CrRh4CoAl2 (No. 123) by DFT-PBEsol (remark: another spin order may be lower) => net moment 5.51 μB/formula unit